We ran SCAN on B3N2P (I-4m2) (at 6 GPa) and found that its calculated minimum vertical band gap is 1.961 eV.
When Sc2Ni3Ge (P63/mmc) is calculated with DFT-r2SCAN, the Sc 3d partial density of states at the Fermi level per eV per Sc atom is 0.45, the Ni 3d partial density of states at the Fermi level per eV per Ni atom is 0.40, the Ge 4s partial density of states at the Fermi level per eV per Ge atom is 0.019 and the Ge 4p partial density of states at the Fermi level per eV per Ge atom is 0.29.
When BNb₂P (P6₃/mmc) is calculated with HISS, the minimum optical phonon frequency ω_min at the Γ point (imaginary modes negative) is 143.4 cm⁻¹.
We ran r²SCAN with HSE06 band edges on a magnesium dopant on a sodium site in As₃Hf₂NaO₁₂ (R3̄c) and found that its ZPL position for hole capture by a center of charge -1 is 3.81 eV, its Franck–Condon shift for hole capture at charge -1 is 1.64 eV, its mean energy of the phonons coupled to hole capture by a centre of charge -1 is 65 meV, its HR factor S, lower limit (h⁺ capture, charge state -1) is 25.2, its classical barrier height Eb for nonradiative h⁺ capture at q = -1 is 0.72 eV and its Eem (radiative h⁺ capture, initial charge -1) is 2.17 eV.
We ran DFT-PBEsol on BaMgSi (P6₃/mmc) and found that its elastic modulus C33 is 34.88 GPa, its elastic modulus C44 is 31.95 GPa, its Hill-averaged Poisson ratio is 0.206, its polycrystalline longitudinal sound velocity is 4.467 km s⁻¹, its isotropic aggregate VS is 2.718 km s⁻¹ and its θD from the mean sound velocity is 290.8 K.
We ran DFT-r2SCAN on Ti2CrNiRh2Al2 (P-4m2) and found that its net magnetic moment μ is 0.14 μB/atom.
We ran r²SCAN+rVV10 on V3S5Se (Cm) and found that its minimum optical phonon frequency ω_min at the Γ point (imaginary modes negative) is 83.12 cm⁻¹.
When glassy Hf₁₆.₅Zr₁₂.₉Al₆.₄O₅₅.₉N₈.₃ is calculated with r²SCAN+rVV10 (remark: a learned potential made the glass), the electronic dielectric constant is 4.69 and the ε_static is 21.3.